Computed values

At the r²SCAN level, orthorhombic InLaSr (Pnma) shows a lightness (L*) of 79, a redness (a*) of -1, a b* of 5 and a chroma (C*ab) of 5.

At the HSE level, monoclinic ScNa2AsS4 (P2/m) shows a softest optical mode frequency at q = 0 (negative if unstable) of -118.6 cm-1.

At the r²SCAN level, tetragonal GaRh2LaSi (I4mm) shows a stiffness coefficient c11 of 222 GPa, a stiffness coefficient c12 of 103 GPa, a stiffness coefficient c13 of 79.1 GPa, a stiffness coefficient c33 of 157 GPa, a stiffness coefficient c44 of 75.2 GPa and a stiffness coefficient c66 of 95.7 GPa.

At the r²SCAN level, the (110) surface plane of orthorhombic MgB4O7 (Cmcm) (terminated by BO over 3 O, from the bulk band edges) shows a surface IP of 6.98 eV.